Simulation summary

## V4S9I4 [#129]
r2SCAN+rVV10 results
unit cell volume: 940.4 Å³
number of formula units Z: 2

## TiSi (titanium monosilicide) [#65]
r2SCAN results
cell volume V (Z = 2): 57.58 Å³
volume per atom: 14.39 Å³

## Ti2Hf2C [#164]
MACE-MPA-0 (machine-learned potential) results
volume of the unit cell (Z = 1): 85.02 Å³

## Mn2CoLiO6 [#12]
PBE+U results
unit cell volume (20 atoms): 207.8 Å³

## Cr3Nb5Se20 [P1]
r2SCAN+rVV10 results
volume of the unit cell (56 atoms): 1231 Å³

## MoZr2Ti [#225]
OFR2 results
conventional cell volume: 302.7 Å³
number of atoms in the cell: 16

## SnSi2O6 [C2/c]
rigid-ion Morse (force field) results
unit cell volume: 440.1 Å³
number of atoms in the cell: 36
volume per atom: 12.22 Å³

## VW3GeSi7 [#107]
PBEsol results
unit cell volume (24 atoms): 322.0 Å³
volume per atom: 13.42 Å³

## Hg2Cd2MgTe5 [#160]
AM05 results
cell volume V (hexagonal axes): 1040 Å³
number of atoms in the cell: 30

## AlHf2 [#140]
PBE results
volume of the conventional unit cell: 244.9 Å³
number of atoms in the cell: 12
volume per atom: 20.41 Å³

## CdSn5O6 [#99]
LDA results
unit-cell volume (Z = 1): 198.9 Å³

## Zn4B6O13 [#217]
HSE06 results
cell volume V (46 atoms): 416.3 Å³
volume per atom: 9.050 Å³

## AlCl2Br [#12]
HSE06+D3 results
unit cell volume (Z = 4): 525.1 Å³

## Zn3Ir6Mo2Cr [#65]
r2SCAN results
unit-cell volume: 334.3 Å³
number of formula units Z: 2

## MoTa [#129]
PET-OMat-S (machine-learned potential) results
unit cell volume (Z = 2): 67.61 Å³

## Mo (molybdenum)
CHGNet 0.3.0 (machine-learned potential) results
volume of the unit cell (2 atoms): 31.82 Å³

## GaAlZn4Y6 [#12]
r2SCAN results
unit cell volume: 548.1 Å³
number of formula units Z: 2
volume per atom: 22.84 Å³

## GeSnSiC3 [#1]
PET-OMat-S (machine-learned potential) results
conventional cell volume: 157.8 Å³
number of atoms in the cell: 12

## Th2CH3 [#164]
r2SCAN results
cell volume V (6 atoms): 78.42 Å³

## PbTaSe2 [#187]
SevenNet-0 (machine-learned potential) results
cell volume: 99.78 Å³
number of atoms in the cell: 4

## ZrWO2 [P-6]
PBE results
cell volume (Z = 3): 145.3 Å³

## Al3Zn [#139]
SevenNet-0 (machine-learned potential) results
unit cell volume: 130.4 Å³
number of atoms in the cell: 8

## NbCd3 [Pm-3m]
r2SCAN-L results
volume of the conventional unit cell: 79.13 Å³
number of formula units Z: 1

## C23H6F10O2S2 [#2]
PET-MAD-S 1.6+D3(BJ) (machine-learned potential) results
remark: doubtful: the cell isn't fully relaxed
unit cell volume (Z = 2): 987.4 Å³

## WHfO4 [#4]
PET-MAD-S 1.6 (machine-learned potential) results
cell volume V (12 atoms): 130.4 Å³
volume per atom: 10.86 Å³

## Mg2Au2Ga [P4/mbm]
r2SCAN results
unit cell volume: 185.2 Å³
number of atoms in the cell: 10

## SiGe [#6]
PET-MAD-S 1.6 (machine-learned potential) results
unit-cell volume: 342.4 Å³
number of formula units Z: 8

## Ni9Sc2U [#166]
r2SCAN results
volume of the unit cell (hexagonal axes, 36 atoms): 475.2 Å³

## Ga4ScZr [#191]
PBEsol results
cell volume: 102.1 Å³
number of formula units Z: 1
volume per atom: 17.01 Å³

## Cd4CaBaAs4 [#65]
SCAN results
cell volume V: 501.5 Å³
number of atoms in the cell: 20

## TiKRbCl6 [#216]
r2SCAN results
conventional cell volume: 967.3 Å³
number of formula units Z: 4

## NiCs2Sb2 [#63]
r2SCAN results
conventional cell volume (Z = 4): 760.0 Å³